First-principles data

We ran r2SCAN on Mg2Ir3Sn (P-3m1) and found that its unit cell volume is 91.98 Å³ and its number of atoms in the cell is 6. We ran optPBE-vdW on Cs2KRbTe2Se4 (Cm) and found that its unit cell volume (20 atoms) is 753.0 Å³. When LaScS4 (P2_1) is calculated with r2SCAN+rVV10, the unit cell volume (Z = 2) is 247.8 Å³. When wurtzite SiGe (P63mc) is calculated with LDA, the unit cell volume is 83.64 Å³, the number of atoms in the cell is 4 and the volume per atom is 20.91 Å³. We ran r2SCAN on RbCO2F (P2_1/m) and found that its unit cell volume is 181.9 Å³ and its number of formula units Z is 2. When Ti6In2CN (Fm-3m) is calculated with PET-OMAD-S (machine-learned potential), the unit cell volume is 581.5 Å³ and the number of formula units Z is 4. We ran r2SCAN on LuScPd (Pnma) and found that its unit cell volume (Z = 4) is 263.0 Å³. When Cu7O4(AsO4)2 (P-1) is calculated with r2SCAN, the unit cell volume is 227.4 Å³, the number of formula units Z is 1 and the volume per atom is 10.83 Å³. When ScLa2Zn3 (P4/mmm) is calculated with PET-MAD-S 1.6 (machine-learned potential), the unit cell volume (Z = 1) is 139.9 Å³. We ran r2SCAN on Sr2Pd4Zn3Ga (P-4m2) and found that its unit cell volume is 196.7 Å³ and its number of atoms in the cell is 10. When LaAgAu2 (Pmmn) is calculated with r2SCAN, the unit cell volume is 181.8 Å³ and the number of formula units Z is 2. When SrCuLaSe3 (P2_1/m) is calculated with r2SCAN, the unit cell volume is 331.6 Å³ and the number of atoms in the cell is 12. We ran rev-vdW-DF2 on D023 hafnium trialuminide and found that its unit cell volume is 272.2 Å³ and its number of formula units Z is 4. When Hg2Zn3S2Te3 (R3m) is calculated with r2SCAN, the unit cell volume (hexagonal axes) is 822.5 Å³ and the number of formula units Z is 3. When MnGe2 (I4/mcm) is calculated with r2SCAN, the unit cell volume is 182.6 Å³ and the number of formula units Z is 4. When 2H-CuScO2 (P63/mmc) is calculated with PET-OMat-S (machine-learned potential), the unit cell volume (Z = 2) is 104.5 Å³. When indium(I) iodide (Cmcm) is calculated with HSE06+D3, the unit cell volume is 275.9 Å³, the number of formula units Z is 4 and the volume per atom is 34.49 Å³. We ran PBEsol on SnSi2 (I4/mmm) and found that its unit cell volume is 112.4 Å³ and its number of formula units Z is 2. When MoSeCl (F-43m) is calculated with r2SCAN+rVV10, the unit cell volume is 985.4 Å³, the number of formula units Z is 16 and the volume per atom is 20.53 Å³. When rock-salt barium telluride (Fm-3m) is calculated with PBEsol, the unit cell volume (8 atoms) is 334.7 Å³. When BiGaO3 (Pnma) is calculated with HSE06, the unit cell volume is 232.4 Å³ and the number of formula units Z is 4. We ran LDA on WH (P63/mmc) and found that its unit cell volume is 34.27 Å³, its number of formula units Z is 2 and its volume per atom is 8.568 Å³. We ran r2SCAN on Pu2RuPt3Si4 (P-4m2) and found that its unit cell volume is 171.9 Å³ and its number of formula units Z is 1. When VNiSi (F-43m) is calculated with PBE, the unit cell volume is 165.1 Å³ and the number of atoms in the cell is 12. We ran r2SCAN on MnTa4S8 (P63/mmc) and found that its unit cell volume (26 atoms) is 485.4 Å³. We ran SevenNet-l3i5 (machine-learned potential) on ScHf2P (Cmcm) and found that its unit cell volume (16 atoms) is 314.5 Å³. We ran r2SCAN+D4 on Mg3ZnO4 (R-3m) and found that its unit cell volume (hexagonal axes) is 223.8 Å³, its number of formula units Z is 3 and its volume per atom is 9.326 Å³. We ran r2SCAN on C15 NaPt2 (Fd-3m) and found that its unit cell volume is 425.1 Å³ and its number of atoms in the cell is 24. When PdFeTe2 (P-3m1) is calculated with PET-OMat-S (machine-learned potential), the unit cell volume is 78.21 Å³, the number of formula units Z is 1 and the volume per atom is 19.55 Å³. We ran EAM (force field) on eta2-AlCu (C2/m) and found that its unit cell volume is 268.8 Å³, its number of formula units Z is 10 and its volume per atom is 13.44 Å³. When stannite Cu2ZnSiS4 (I-42m) is calculated with r2SCAN, the unit cell volume (Z = 2) is 286.2 Å³ and the volume per atom is 17.89 Å³. We ran PBEsol on In4Ga3AlN8 (P3m1) and found that its unit cell volume (16 atoms) is 212.5 Å³.